Computed values

defect chalcopyrite manganese gallium selenide was studied in N12, where its photon energy at which the absorption coefficient reaches 10 μm⁻¹ equals 2.212 eV, its spectral reflectance at 589 nm equals 32.17 %, its real part of the complex refractive index at 589 nm equals 3.597, its k at 589 nm equals 0.285, its real part of the complex refractive index at 193 nm equals 1.960 and its k at 193 nm equals 1.889. Within r²SCAN, the (001) surface of SrSc2S4 (Pnma) (ending in S over Sr) is found to have a specific surface energy of 0.79 J m⁻². Ca2AlTaO6 (Fm-3m) was studied in SevenNet-0+D3(BJ) (machine-learned potential), where its longitudinal acoustic velocity (polycrystalline average) equals 7.532 km/s, its polycrystalline transverse sound velocity equals 4.233 km/s and its Debye temperature from elastic constants equals 623.6 K. Within GGA-PBEsol, the (201) surface of V6GeSi (Pm-3) is found to have a specific surface energy of 2.68 J m⁻². C2/m NbSb2(10-1) on P21/c La2SiO5(10-1) was studied in r²SCAN+rVV10 (remark: this method failed a lab check: work of separation), where its ideal work of separation (W$_{sep}$) equals 0.44 J m⁻². NaCu$_4$O$_9$P$_2$Cl (#14) was studied in r²SCAN, where its magnetic moment equals 0.00 Bohr magnetons per atom. A Hf substitutional on Nb in 2H-niobium diselenide (1/8 substitution) was studied in HSE06+D3(BJ) (remark: doubtful: it includes the strain energy of another functional's geometry), where its ΔE$_{sub}$ equals -0.98 eV. Within r²SCAN, PbSi4C5 (I-4m2) is found to have a frequency of the lowest Γ-point optical mode (negative values denote imaginary frequencies) of 107.8 1/cm, a lattice thermal conductivity at 300 K, averaged over x, y and z of 132.3 W m⁻¹ K⁻¹, a lattice thermal conductivity perpendicular to the c axis at 300 K of 172.7 W m⁻¹ K⁻¹ and a Tr(κ$_L$)/3 at 300 K with zero isotopic mass variance of 143.1 W m⁻¹ K⁻¹. Within r²SCAN, LiAuF2 (R-3m) is found to have a shortest Li–F distance of 2.01 Å and a shortest Au–F distance of 2.07 Å. Within MACE-MPA-0 (machine-learned potential), TiGaAl (P4/nmm) is found to have a bulk modulus B of 95 GPa. amorphous C81Si19 at 2.140 g/cm³ was studied in r²SCAN+rVV10 (remark: a learned potential made the glass; this method failed its lab check; its conductivities tend to be low), where its Allen–Feldman κ at 600 K equals 1.45 W m⁻¹ K⁻¹. TiScP (#129) was studied in r²SCAN, where its C$_{abs}$/V of a small sphere in water (400–700 nm) equals 15 μm²/μm³ and its C$_{abs}$/V of a small sphere in water (700–1350 nm) equals 7.0 μm²/μm³.